orthorhombic Ge1 Pd1 Zr1 [No. 62] was studied in r2SCAN, where its smallest supercell area lattice-matched to diamond(001) within 2% equals 158 Å² and its ε_misfit (best simple match on diamond(001)) equals 10.2 %.